DFT results

AM05 predicts that La3Y3Au4Zn2 in I4/mmm has a density of states N(E) averaged over approximately E$_{F}$ ± 0.4 eV of 0.811 states/eV per atom. DFT (r2SCAN) gives SrPdIO$_{6}$ in C2 a magnitude of m$_{s}$(Pd) with SOC of 0.55 μB. DFT-PBEsol predicts that TaCo2Al3 in P4/mmm has an atomic volume of 12.9 Å³/atom. DFT (r2SCAN) gives Ba$_{2}$Mg in I4/mmm an E$_{hull}$ of 7 meV per atom, an E$_{coh}$ of 1.97 eV/atom and a crystal density of 3.27 g cm⁻³. DFT (r2SCAN) predicts that β-Ga$_{2}$O$_{3}$($\bar{2}$01) with a TaPd$_{2}$ overlayer has an interface energy per unit area of 0.37 J m⁻². hybrid DFT (HSE06) gives Pb$_{2}$Mn(BO$_{3}$)$_{2}$ in C2/m a largest absolute integrated magnetization in any Mn atomic sphere of 4.26 μB. DFT (r2SCAN) gives La$_{3}$Ga$_{3}$Al$_{2}$SnO$_{14}$ in P321 a second-order elastic constant C$_{11}$ of 189 GPa, a second-order elastic constant C$_{12}$ of 104 GPa, a second-order elastic constant C$_{13}$ of 104 GPa, a second-order elastic constant C$_{33}$ of 262 GPa, a second-order elastic constant C$_{44}$ of 53.0 GPa and a second-order elastic constant C$_{14}$ of -6.6 GPa. hybrid DFT (HSE06) predicts that Mg$_{2}$AlSbO$_{6}$ in R3 has a calculated energy band gap of 5.49 eV. DFT (r2SCAN) gives Li$_{4}$(BH$_{4}$)(NH$_{2}$)$_{3}$ in I2$_{1}$3 a mean Bader atomic volume of lithium of 3.3 Å^3, a mean Bader atomic volume of boron of 3.6 Å^3, a mean Bader atomic volume of nitrogen of 19.6 Å^3 and a mean Bader atomic volume of hydrogen of 6.8 Å^3. HSE06+SOC gives conduction electrons in ZrSn$_{2}$Se$_{4}$ in Pbam a peak τ-scaled power factor σS²/τ at 300 K of 22 ×10¹⁰ W/(m K² s), a peak τ-scaled power factor σS²/τ at 600 K of 35 ×10¹⁰ W/(m K² s) and a peak τ-scaled power factor σS²/τ at 900 K of 44 ×10¹⁰ W/(m K² s). DFT-PBEsol predicts that TiTaWMo in Pmmm has a bulk resistivity at room temperature of 13.3 μΩ-cm. DFT (LDA) predicts that WCoIrRh in I-4m2 has a density of states N(E) averaged over approximately E$_{F}$ ± 0.2 eV of 0.867 states/eV per atom, a mean carrier speed at the Fermi energy of 3.367 10⁵ m/s, a degree of spin polarisation around E$_{F}$ of -21.64 % and a largest atomic spin magnetic moment of 1.250 μB. DFT (r2SCAN) predicts that Li$_{2}$BeB$_{2}$O$_{5}$ in C2/c has a number of electrons in occupied 2p states per B atom of 1.1, an occupied B 2p band center relative to the valence band maximum of -4.45 eV, a number of electrons in occupied 2p states per O atom of 5.0 and an occupied O 2p band center relative to the valence band maximum of -2.70 eV. hybrid DFT (HSE06) predicts that Sc$_{5}$Fe$_{4}$Cu in P4/mmm (remark: doubtful: the cell isn't fully relaxed) has a calculated energy band gap of 0.00 eV. DFT-PBEsol gives Zr$_{6}$PtSb$_{2}$ in P$\bar{6}$2m (+1.2% (11$\bar{2}$0) biaxial strain) an atomic volume of 21.6 Å³/atom. r2SCAN+rVV10 gives LiRhCl$_{4}$ in P2/m a mean atoms-in-molecules (AIM) charge on Li of 0.90 e, a mean atoms-in-molecules (AIM) charge on Rh of 1.01 e and a mean atoms-in-molecules (AIM) charge on Cl of -0.48 e.